Simulation summary

Sr4SnTe5 (I4/mmm), holes | HSE06+SOC | Seebeck coefficient (1e+18 cm⁻³ doping, 300 K) 396 μV/K | Seebeck coefficient (1e+19 cm⁻³ doping, 300 K) 199 μV/K | Seebeck coefficient (1e+20 cm⁻³ doping, 300 K) 41 μV/K | Seebeck coefficient (1e+21 cm⁻³ doping, 300 K) 36 μV/K
tetragonal NbPt$_3$ (I4/mmm, no. 139), +1.2% biaxial strain parallel to (001) | r2SCAN (remark: doubtful: the average over energy may be far from the value at the Fermi level itself, and can even change the other way) | DOS near E$_F$ (about ±0.2 eV) 0.463 states/eV per atom
Ni(001) on Ga2O3(0001) (corundum structure) | r2SCAN+rVV10 (remark: this method failed a lab check: a work of adhesion's change between two substrates) | interfacial cleavage energy 1.88 J m-2 | work of adhesion (capped at twice the metal surface energy) 1.88 J m-2 | angle of contact 111 °
orthorhombic La$_2$IrIn (Cmcm, no. 63) | r2SCAN | DOS(E$_F$) (with SOC) 0.59 per eV per atom
BaGe2PdSi (I4mm, tetragonal) | PET-OMat-S (machine-learned potential) | softest optical mode frequency at q = 0 (negative if unstable) 98.81 cm⁻¹
orthorhombic VSi$_2$C$_3$ (Cmc2$_1$, no. 36), cell parameters taken from MoSi$_2$C$_3$ | PBEsol | magnetic moment per atom 0.2 μB/atom
Sc3InS6 (R3) | r2SCAN+rVV10 | K$_0$ 89 GPa
monoclinic Li$_5$BiO$_5$ (C2/m, no. 12) | r2SCAN | electron effective mass along a direction 4° from the reciprocal axis c* 0.51 m_0 | m$_e$* along b 0.55 m_0 | effective mass of electrons at an angle of 4° to the crystallographic a axis 0.83 m_0
rhombohedral MgSi(BO$_3$)$_2$ (R$\bar{3}$, no. 148) | r2SCAN | V/N 8 Å3/atom
monoclinic C$_{18}$H$_{12}$CuN$_2$O$_2$ (P2$_1$/c, no. 14) | r2SCAN+rVV10 | CBM effective mass 26.00 m_0
LaNiO6Te (C2, monoclinic) | r2SCAN+U shifted to the HSE06 gap | calculated absorption onset energy minus bandgap 0.15 eV | lowest photon energy with direct absorption coefficient α$_{dir}$ ≥ 10 μm⁻¹ 2.75 eV | direct absorption coefficient at 589 nm 0.00 per μm | limiting efficiency of a 0.5-micrometre-thick solar cell based on the direct absorption spectrum 8.4 %
tetragonal La$_2$Y$_2$CSb$_2$ (I4/mmm, no. 139) | r2SCAN+rVV10 | unscreened plasma frequency 2.75 eV | root-mean-square Fermi velocity 3.09 ×10⁵ m/s | interconnect figure of merit ρλ 22.3 ×10⁻¹⁶ Ω m² | ω$_p$,min 2.47 eV | ħω_p (max) 2.88 eV | resistivity–mean free path product along the best axis 20.5 ×10⁻¹⁶ Ω m²
RuAgSb6 (C2/m) | r2SCAN+rVV10 | ΔE$_f$ 0.0 eV atom⁻¹
tetragonal Au$_5$Sb$_3$ (P4/mmm, no. 123) | r2SCAN | ε′(633 nm) -25 | ε$_2$ at 633 nm 20
monoclinic Ca$_3$Ga$_2$P$_4$ (C2/c, no. 15) | r2SCAN | static dielectric constant κ 19
cubic Pb$_3$SnTe$_4$ (Pm$\bar{3}$m, no. 221) | r2SCAN+rVV10 | electron DOS effective mass 0.37 m_0 | N$_C$ (300 K) 5.7e+18 cm⁻³ | energy separation between the two lowest conduction bands 0.00 eV | hole effective mass m$_h$* 0.044 m_0 | hole density-of-states effective mass 0.037 m_0 | 300 K effective density of valence-band states N$_V$ 1.7e+17 cm⁻³
rhombohedral La$_2$SF$_4$ (R$\bar{3}$m, no. 166) | r2SCAN | high-frequency relative permittivity 3.84 | ε$_0$ − ε$_∞$ 12.3 | refraction index 1.96 | refractive index anisotropy (Δn) 0.063 | normal-incidence reflectance below the band gap 0.105 | optical polarizability 13.1 Å³ per formula unit
triclinic Pt$_8$AuSn$_7$S$_8$ (P1, no. 1) | r2SCAN | ΔE$_f$ -0.5 eV atom⁻¹
YSbSe3 (P21/m) | r2SCAN | magnetic moment per atom 0.0 μB/atom
hexagonal LaCuSi (P6$_3$/mmc, no. 194), mobile electrons | r2SCAN+SOC (remark: The undoped crystal's own electrons and holes change the coefficient by 10 μV/K or more up to 10²¹ per cm³ at 300 K, up to 10²¹ at 600 K and up to 10²¹ at 900 K, and the second set's often at heavier doping and lower temperature too. Those values hang on the overlap, and on giving electrons and holes the same relaxation time. r2SCAN can close a real gap. HSE06 gives these bands no gap) | Seebeck coefficient (1e+21 cm⁻³ doping, 900 K) -26 μV/K
monoclinic Sc$_2$Fe$_2$CP$_2$ (C2/m, no. 12) | r2SCAN | n(Sc 3d) per atom summed over filled states 2.0 | occupied Sc 3d band centre relative to E$_F$ -2.92 eV | n(Fe 3d) per atom summed over filled states 7.0 | occupied Fe 3d band centre relative to E$_F$ -2.72 eV | n(C 2p) per atom summed over filled states 3.3 | occupied C 2p band centre relative to E$_F$ -4.45 eV
monoclinic AsP (P2/m, no. 10) | r2SCAN+rVV10 | ⟨q$_{Bader}$⟩(As) 0.13 e | ⟨q$_{Bader}$⟩(P) -0.13 e
half-Heusler HfPdSn (F$\bar{4}$3m, no. 216) | r2SCAN | longitudinal piezoelectric e constant maximised over direction 0.15 C m⁻² | effective d$_{33}$ along the optimum direction 1.0 pC/N | largest shear piezoelectric strain coefficient 1.7 pC/N | absolute hydrostatic piezoelectric constant d$_h$ 0.0 pC/N | maximum longitudinal piezoelectric voltage coefficient 5.3 mV m/N | (k_t²)_max 0.1 %
Gd$_3$NbO$_7$ (100) (Cmcm) on top of SrBi$_2$O$_4$ (100) (C2/m) | r2SCAN+rVV10 | work of separation (WoS) 0.789 J m-2 | minimum atom–atom distance between film and substrate 2.25 Å | interface dipole -0.0931 eV